First-principles data

## CaMgCo4 in F-43m, No. 216
PBEsol+SOC results
remark: another spin order may be lower
magnetic moment: 5.49 μB per formula unit

## CdMn2O4 in Imma, No. 74
HSE03 results
remark: another spin order may be lower
total magnetic moment: 2.00 μB per formula unit

## Ca2La2NiO6(O2) in P21/c, No. 14
HSEsol results
net moment: 0.00 μB per formula unit

## Ce2VZnAs2O2 in P-4m2, No. 115
r2SCAN results
total spin moment: 5.00 μB/formula unit

## Hg3ZnS4 in I-42m, No. 121
r2SCAN results
net moment: 0.00 μB per formula unit

## tetragonal Na3SbS4 in P-421c, No. 114
HSE06 results
net magnetic moment: 0.00 μB per formula unit

## CoSnSi2 in P2/c, No. 13
r2SCAN results
magnetic moment: 0.00 μB/formula unit

## SbSiTe3 in R-3, No. 148
HSE06+D3 results
net magnetic moment: 0.00 μB/formula unit

## Ti5Ru7Sb3 in R3m
r2SCAN results
remark: the magnetic order is undecided
net magnetic moment: 0.39 μB per formula unit

## MoTe2 in Pa-3, No. 205
r2SCAN results
remark: another spin order may be lower
net moment per formula unit: 2.03 μB

## ZnBeF4 in I41/a, No. 88
r2SCAN results
magnetic moment: 0.00 μB per formula unit

## α-MnMoO4
vdW-DF3-opt2 results
remark: in its own antiferromagnetic order
total spin moment per formula unit: 0.00 μB

## LiFeV2O7 in C2
r2SCAN+U results
total magnetic moment: 0.00 μB per formula unit

## EuCdPb in P63mc, No. 186
r2SCAN results
total magnetic moment: 7.02 μB per formula unit

## Y3Ni2Al3O12 in R-3, No. 148
r2SCAN results
remark: the magnetic order is undecided
net magnetic moment: 2.0 μB per formula unit

## WVSe4 in P-6m2, No. 187
vdW-DF-cx results
total spin moment: 0.87 μB per formula unit

## YCo4Ga in F-43m, No. 216
LDA+SOC results
total spin moment: 3.87 μB/formula unit

## Bi2InPSe3 in R3m, No. 160
rev-vdW-DF2 results
total spin moment: 0.00 μB/formula unit

## HfVS4 in Pc
PBEsol+U results
remark: another spin order may be lower
magnetic moment: 1.1 μB per formula unit

## orthorhombic perovskite KMnF3 in Pnma, No. 62
r2SCAN+U results
magnetic moment: 0.00 μB per formula unit

## NbFeB in P-62m
r2SCAN results
net moment: 0.4 μB per formula unit

## pyrite-type CdS2
r2SCAN+rVV10 results
total spin moment: 0.00 μB per formula unit

## GaAlSb2 in I-42d, No. 122
r2SCAN results
magnetic moment per formula unit: 0.00 μB

## Ti4Cu2Al3Pt in Amm2, No. 38
SOGGA11 results
magnetic moment: 0.41 μB/formula unit

## Ge5P4 in C2/m
r2SCAN results
net magnetic moment per formula unit: 0.00 μB

## CsCl-type RhIn in Pm-3m, No. 221
PBEsol results
magnetic moment: 0.00 μB per formula unit

## Ni6Co8AlRu in I4/mmm, No. 139
LDA results
remark: another spin order may be lower
total spin moment: 14.00 μB per formula unit

## MgNiHfO4 in P4122, No. 91
r2SCAN results
remark: another spin order may be lower
magnetic moment: 2.00 μB per formula unit

## C15 LuRh2 in Fd-3m
RPBE results
magnetic moment per formula unit: 0.00 μB

## Ag4Cd4Ga3AlTe6Se6 in P1, No. 1
r2SCAN results
total spin moment: 0.00 μB per formula unit

## sulvanite-type Cu3TaS4
r2SCAN+rVV10 results
total magnetic moment: 0.00 μB per formula unit

## KHfSeS in P21/m, No. 11
r2SCAN+rVV10 results
magnetic moment: 0.00 μB per formula unit